{"compound": "RbAg2F7", "space_group": "C2/c", "method": "r²SCAN shifted to the HSE06 gap", "onset of direct absorption at 1 per μm [eV]": 3.11, "calculated onset above band gap [eV]": 0.14, "onset of direct absorption at 10 per μm [eV]": 3.26, "direct absorption at 589 nm [per μm]": 0.00, "efficiency of an ideal solar cell 0.5 μm thick by direct absorption [%]": 3.4}
{"compound": "Cm3Si2S8I", "space_group": "#15", "method": "DFT (r2SCAN)", "energy above hull [meV/atom]": 0.0, "cohesive energy [eV/atom]": 4.84, "density [g/cm³]": 5.96, "net moment [μB per formula unit]": 7, "formation energy with spin-orbit coupling [eV/atom]": -1.565}
{"compound": "CaWO4", "space_group": "I41/a", "system": "neutral Ca vacancy, Ca-rich", "method": "DFT (r2SCAN)", "formation energy [eV]": 11.70}
{"compound": "C11H12F6", "space_group": "#2", "method": "r²SCAN+rVV10", "mean Bader charge (C) [e]": 0.31, "mean Bader charge (H) [e]": 0.06, "mean Bader charge (F) [e]": -0.68}
{"compound": "CuPd2Sn", "space_group": "#51", "method": "DFT (r2SCAN)", "permittivity at 633 nm (ε1)": -9.6, "permittivity at 633 nm (ε2)": 21}
{"compound": "FePd3Zn2", "space_group": "#123", "system": "at the lattice parameters of Pd3FeCu2", "method": "DFT (r2SCAN)", "lowest optical phonon at the zone centre (negative if imaginary) [cm⁻¹]": 103.7}
{"compound": "La6NiIr3", "space_group": "P21/m", "method": "DFT (r2SCAN)", "mean Bader basin volume (La) [Å³]": 26.1, "mean Bader basin volume (Ir) [Å³]": 34.6, "mean Bader basin volume (Ni) [Å³]": 29.4}
{"compound": "Sr2PtAl", "space_group": "R3m", "method": "DFT (PBEsol)", "elastic constant C13 [GPa]": 13.79, "elastic constant C33 [GPa]": 26.91, "elastic constant C44 [GPa]": 5.00, "Poisson's ratio (Hill average)": 0.383, "longitudinal speed of sound in a polycrystal [km/s]": 2.633, "transverse speed of sound in a polycrystal [km/s]": 1.148}
{"compound": "Nb5N6", "space_group": "Cmmm", "method": "DFT (r2SCAN)", "net magnetic moment [μB/atom]": 0.00}
{"compound": "Na4Se8Ti3Y", "space_group": "#166", "method": "DFT (r2SCAN)", "volume [Å³/atom]": 22.6}
{"compound": "C2Li2MnO8", "space_group": "#2", "method": "r²SCAN+U", "bulk modulus [GPa]": 51}
{"compound": "aluminium sulphide", "space_group": "#60", "method": "SCAN+rVV10", "volume [Å³/atom]": 16.6}
{"compound": "pentaniobium trisilicide", "space_group": "#140", "method": "DFT (r2SCAN)", "bulk modulus [GPa]": 201}
{"compound": "NH4Co(HCO2)Cl2", "space_group": "#15", "method": "r²SCAN+U+rVV10", "highest phonon frequency [cm-1]": 3431, "highest longitudinal phonon frequency at gamma [cm-1]": 3431, "mean phonon frequency [cm-1]": 961, "Debye temperature of the mean phonon frequency [K]": 1843, "widest phonon gap [cm-1]": 1291, "zero point energy [meV/atom]": 178.7}
{"compound": "Na3TeF", "space_group": "Pm-3m", "system": "+1.2% uniaxial strain along [111]", "method": "HSE06+BSE", "refractive index at 589 nm with excitons": 2.401}
{"compound": "RhSiTa", "space_group": "#62", "system": "conduction-band electrons", "method": "r²SCAN + SOC", "remark": "The undoped crystal's own electrons and holes change the coefficient by 10 μV/K or more up to 10²¹ per cm³ at 300 K, up to 10²¹ at 600 K and up to 10²¹ at 900 K, and the second set's often at heavier doping and lower temperature too. Those values, of which some even have their sign reversed, hang on the overlap, and on giving electrons and holes the same relaxation time. HSE06 gives these bands no gap", "highest power factor over relaxation time (300 K) [×10¹⁰ W/(m K² s)]": 0.57, "highest power factor over relaxation time (600 K) [×10¹⁰ W/(m K² s)]": 0.80, "highest power factor over relaxation time (900 K) [×10¹⁰ W/(m K² s)]": 1.4}
{"compound": "CrGaSe3", "space_group": "#62", "method": "DFT (r2SCAN)", "mean field temperature [K]": 208, "Curie Weiss temperature [K]": 184, "magnon bandwidth [meV]": 60, "slowest magnon speed [km/s]": 1.6}
{"compound": "Ga2LaSc", "space_group": "#225", "method": "hybrid DFT (HSE06)", "calculated band gap [eV]": 0.00}
{"compound": "KNa2P", "space_group": "#59", "method": "r²SCAN0", "calculated band gap [eV]": 1.78}
{"compound": "Ba2Bi2Zn", "space_group": "#72", "system": "Zn-site vanadium, in the growth limit that most favours this defect", "method": "r²SCAN+rVV10 with HSE06 band edges", "formation energy with Fermi level at valence band top (charge +3) [eV]": 1.61, "formation energy with Fermi level at valence band top (charge +2) [eV]": 0.89, "formation energy with Fermi level at valence band top (charge +1) [eV]": 0.63, "formation energy with Fermi level at valence band top (charge 0) [eV]": 0.91, "formation energy with Fermi level at valence band top (charge -1) [eV]": 1.61, "formation energy with Fermi level at valence band top (charge -2) [eV]": 2.58}
{"compound": "Be3Se4Zn", "space_group": "#121", "method": "r²SCAN+rVV10", "calculated least direct gap [eV]": 3.07}
{"compound": "Na as an interstitial at the interface of SiO2 on Si(001), abrupt model", "system": "0.42×10¹⁴ per cm²", "method": "DFT (r2SCAN)", "remark": "includes band bending; an idealized interface; this method failed its lab check", "potential step from the dopant (rise of SiO2's bands against Si's) [eV]": -0.93}
{"compound": "Cu5PdSi2", "space_group": "#71", "method": "DFT (r2SCAN)", "electrons per atom (filled shells, Pd 4d)": 9.3, "band centre from the Fermi level (filled shells, Pd 4d) [eV]": -3.62, "electrons per atom (filled shells, Cu 3d)": 9.7, "band centre from the Fermi level (filled shells, Cu 3d) [eV]": -3.54, "electrons per atom (filled shells, Si 3p)": 3.2, "band centre from the Fermi level (filled shells, Si 3p) [eV]": -4.79}
{"compound": "MgRh5", "space_group": "Cm", "method": "DFT (r2SCAN)", "field gradient Vzz (Mg) [×10²¹ V/m²]": 1.13, "field gradient's asymmetry (Mg)": 0.28, "quadrupole coupling size (Mg) [MHz]": 5.44, "highest NQR line (Mg) [MHz]": 1.61}
{"compound": "N2PbTh2", "space_group": "#139", "method": "DFT (r2SCAN)", "field gradient Vzz (Pb) [×10²¹ V/m²]": -86.4, "field gradient's asymmetry (Pb)": 0.00, "field gradient Vzz (Th) [×10²¹ V/m²]": 22.4, "field gradient's asymmetry (Th)": 0.00, "quadrupole coupling size (Th) [MHz]": 1685, "highest NQR line (Th) [MHz]": 505}
{"compound": "Mg3RuRh2Ga3", "space_group": "P-62m", "method": "DFT (r2SCAN)", "shear modulus [GPa]": 48.0, "Young's modulus [GPa]": 127, "Poisson ratio": 0.32, "density [g/cm³]": 7.02, "hydrostatic bulk modulus [GPa]": 118, "universal anisotropy index": 0.09}
{"compound": "Ag3S4Sb", "space_group": "#121", "method": "hybrid DFT (HSE06)", "electronic permittivity": 6.72, "refractive index": 2.59, "birefringence": 0.039, "reflectance below the gap": 0.196, "electronic polarisability [Å³ per formula unit]": 30.4}
{"compound": "Cu2SeSiTe2", "space_group": "#36", "method": "DFT (r2SCAN)", "field gradient Vzz (Cu) [×10²¹ V/m²]": 1.80, "field gradient's asymmetry (Cu)": 0.30, "quadrupole coupling size (Cu) [MHz]": 9.59, "highest NQR line (Cu) [MHz]": 4.86, "field gradient Vzz (Si) [×10²¹ V/m²]": -3.21, "field gradient's asymmetry (Si)": 0.76}
{"compound": "AsCuF7Sr", "space_group": "#186", "method": "DFT (r2SCAN)", "net magnetic moment [μB/atom]": 0.00}
{"compound": "β-trisilicon tetranitride", "system": "complex formed by Si-site Al and an O interstitial defect", "method": "hybrid DFT (HSE06)", "remark": "the host may rearrange around Al_Si–O_i(-3)", "metastable transition level above valence band (-2/-3) [eV]": 2.65, "metastable transition level below conduction band (-2/-3) [eV]": 3.12}
{"compound": "Li2NpS6Zr2", "space_group": "#12", "method": "DFT (r2SCAN)", "states at the Fermi level per eV per atom of its element (Np 6d)": 0.53, "states at the Fermi level per eV per atom of its element (Np 5f)": 0.15, "states at the Fermi level per eV per atom of its element (Zr 4d)": 1.09, "states at the Fermi level per eV per atom of its element (S 3p)": 0.095}
{"compound": "AlP3Sr3", "space_group": "#64", "system": "H interstitial defect", "method": "r²SCAN+rVV10 with HSE06 band edges", "transition level above valence band (+1/-1) [eV]": 1.37, "transition level below conduction band (+1/-1) [eV]": 0.42}